First-principles data

TaxSc1−xB2 (x = 0.5) (P6/mmm), disordered solid solution by r²SCAN → ΔH_f -0.9 eV per atom
RhNiAl2 (Cm) by GGA-PBEsol → ΔH_f -0.8 eV per atom
Tl2PaTe3 (C2/m) by r2SCAN+rVV10 → ΔH_f -0.7 eV per atom
Nb3MoS8 (R3m) by vdW-DF3-opt2 → ΔH_f -1.2 eV per atom
MgBeGe2As4 (I-4) by revTPSS (remark: doubtful: it includes the strain energy of another functional's geometry) → ΔH_f -0.2 eV per atom
CrO(OH) (Pmn21) by r2SCAN+U → ΔH_f -1.9 eV per atom [observed: Cr2O3(H2O) (phase not stated): formation enthalpy = -358 kcal/mol (298 K)]
ordered Hg0.25Cd0.75S (P-43m) by HSE06 → ΔH_f -0.6 eV per atom
VFeCo6 (P-6m2) by PET-OMat-S (machine-learned potential) → ΔH_f -0.1 eV per atom
Sc3SeP2 (Immm) by WC → ΔH_f -1.7 eV per atom
Ni2V3W(PO4)6 (P1) by r2SCAN+U → ΔH_f -2.3 eV per atom
Cs2Ce2MgSe6 (C2/m) by r2SCAN+rVV10 → ΔH_f -1.7 eV per atom
TlMg2OsO6 (R-3) by HSE06 → ΔH_f -1.5 eV per atom
Co3Pt2Ga8 (Cmmm) by r²SCAN → ΔH_f -0.4 eV per atom
Au2InBi (Pmmm) by optPBE-vdW → ΔH_f -0.1 eV per atom
ordered ZnAl1.5Ga0.5Te4 (C2) by PET-OMAD-S (machine-learned potential) → ΔH_f -0.4 eV per atom
K2Mn3O7 (P-1) by r2SCAN+U → ΔH_f -1.9 eV per atom